First-principles data

formula; symmetry; case; functional; remark; formation enthalpy [eV/atom]; experiment
Pb3MgSe2Te2; R3m; -; mBEEF; doubtful: it includes the strain energy of another functional's geometry; -0.59; -
TlGaPAs; R3m; -; HSE06; -; -0.13; -
Mg3CrN4; Pmn21; -; r2SCAN; -; -0.88; -
ErCl3; C2/m; -; r²SCAN+rVV10; -; -2.69; formation enthalpy = -2.588 eV/atom (298 K)
NiSc2NpO8; C2/m; -; r²SCAN+U; -; -2.78; -
Zr3Cu2; I4/mmm; -; r2SCAN; -; -0.09; -
Y4GeSb2As; P2/m; -; r²SCAN+rVV10; -; -1.34; -
Sn3Pb3C4Ge2; Pmm2; -; PBEsol; -; 0.95; -
Ra3CeSe7; Imm2; -; r²SCAN+rVV10; -; -1.79; -
La2Ru2Zn; Immm; -; MACE-MPA-0 (machine-learned potential); -; -0.29; -
Cs3Y3HfS8; R-3m; -; r²SCAN+rVV10; -; -2.12; -
Re3B; Cmcm; -; HSE06, corrected for spin-orbit coupling; -; -0.23; -
Rb2PdHg2Cl8; C2/m; -; r2SCAN; -; -1.27; -
FeAu2; C2/m; -; r2SCAN; -; 0.05; -
Tl5Ca2Cd6Te5F11; P-4m2; no spin; r²SCAN+rVV10; -; -1.93; -
WTiSi2C4; P3m1; -; r2SCAN; -; -0.06; -